- Mg5Ni (space group P4/mmm, tetragonal): PET-OMat-S (machine-learned potential) formation energy from the elements -0.05 eV per atom
- Co8Ti (space group I4/mmm, tetragonal): PET-OMat-S (machine-learned potential) (remark: without LO-TO splitting) top zone-centre optical mode 251 cm⁻¹
- AgAuC2N2S2 (space group Pmn21, orthorhombic): HISS calculated bandgap energy 3.03 eV
- GaMg14Sb (space group Amm2, orthorhombic): r²SCAN B_0 42 GPa
- Cr2O13Ti5 (space group P-1, triclinic): r2SCAN+U mean Bader charge on chromium atoms 1.88 e, mean Bader charge on titanium atoms 2.41 e, mean Bader charge on oxygen atoms -1.22 e
- B6O (space group R-3m), F on O's site: HSE transition level ε(+1/0) measured from the VBM 2.50 eV, donor ionization energy (+1/0) 0.31 eV, acceptor ionization energy (0/-1) 2.64 eV, transition level ε(0/-1) measured down from the CBM 0.17 eV
- AgMgSn (space group I4/mmm, tetragonal): r²SCAN Re(ε) at 633 nm -26, imaginary permittivity ε″ at 633 nm 11
- bismuth tungsten tellurium oxide glass (Bi0.46W0.4Te0.14O2.17): r2SCAN+rVV10 (remark: a learned potential made the glass) mean Z*_Bi 4.51 e, mean Z*_O -2.14 e, mean Z*_Te 3.82 e, mean Z*_W 5.15 e